YCuAl [P-62m]
functional: r²SCAN
unit cell volume: 171.1 Å³
number of atoms in the cell: 9